Task: estimate the DFT-HSE06 result for Ba9Sn4O17 (I-4).
Answer: theoretical Eg^dir 3.94 eV

Task: estimate the optB88-vdW result for VMnFe4 (F-43m) (remark: doubtful: it includes the strain energy of another functional's geometry).
Answer: formation enthalpy 0.02 eV atom⁻¹

Q: What does DFT-r2SCAN give for a substitutional tungsten impurity at the zirconium site in glassy O-Zr (33.3 at.% Zr, balance O) (site average, Fermi energy at the valence band edge, referenced to body-centred cubic W and hexagonal ω-Zr) (remark: the same calculation in HSE06 failed its lab check; a learned potential made the glass)?
A: The defect formation energy E_f in the +2 charge state is 0.76 eV, the defect formation energy E_f in the +1 charge state is 3.15 eV, the defect formation energy E_f in the 0 charge state is 6.09 eV and the defect formation energy E_f in the -1 charge state is 9.58 eV.

Q: What does DFT-r2SCAN give for ordered Hf0.5Zr0.5O2 (P2_1/c)?
A: The theoretical electronic band gap is 4.28 eV.

Task: estimate the DFT-r2SCAN result for Cu2NiPbO4 (P2/m) (remark: not the ground state).
Answer: V/N 13.0 A^3/atom

Q: What does r2SCAN+rVV10 give for CeLa2Tl3S6 (C2/m)?
A: The E(VB) − E(VB−1) in the spin channel of the valence-band maximum is 1.07 eV and the magnitude of the VBM offset between spin channels is 1.05 eV.

Task: estimate the DFT-r2SCAN result for GaCuLaSrO5 (Cm).
Answer: shear modulus 56.5 GPa, elastic modulus 147 GPa, transverse contraction ratio 0.30, ρ 5.99 g/cm^3, incompressibility K 123 GPa and Ranganathan–Ostoja-Starzewski anisotropy index 0.17

Task: estimate the r2SCAN with spin–orbit coupling result for valence-band holes in PtSe (P4_2/mmc) (remark: The undoped crystal's own electrons and holes change the coefficient by 10 μV/K or more up to 10¹⁸ per cm³ at 300 K, up to 10¹⁹ at 600 K and up to 10²⁰ at 900 K, and the second set's often at heavier doping and lower temperature too. Those values hang on the gap, and on giving electrons and holes the same relaxation time. r2SCAN usually makes a gap too narrow. HSE06 gives these bands a gap of 1.07 eV).
Answer: thermoelectric power at 300 K and a carrier density of 1e+18 cm⁻³ 597 μV K⁻¹, thermoelectric power at 300 K and a carrier density of 1e+19 cm⁻³ 444 μV K⁻¹, thermoelectric power at 300 K and a carrier density of 1e+20 cm⁻³ 253 μV K⁻¹ and thermoelectric power at 300 K and a carrier density of 1e+21 cm⁻³ 99 μV K⁻¹

Q: What does B3PW91 give for LiScSe2 (R-3m)?
A: The theoretical electronic band gap is 2.41 eV.

Task: estimate the PET-MAD-S 1.6 (machine-learned potential) result for CdHg3ZnSe5 (Imm2).
Answer: V/N 28.1 A^3/atom

Task: estimate the r2SCAN+U+rVV10 result for C10H16CoO10 (P-1).
Answer: magnetization 0.11 T

Q: What does DFT-r2SCAN give for CuSbSe (Pmn2_1)?
A: The single-crystal elastic constant C11 is 92.3 GPa, the single-crystal elastic constant C12 is 55.0 GPa, the single-crystal elastic constant C13 is 58.0 GPa, the single-crystal elastic constant C22 is 113 GPa, the single-crystal elastic constant C23 is 66.7 GPa and the single-crystal elastic constant C33 is 93.8 GPa.